formula	symmetry	functional	conventional cell volume [Å³]	number of atoms in the cell
Ba2Ir2S5	P2/c	r²SCAN	412.2	18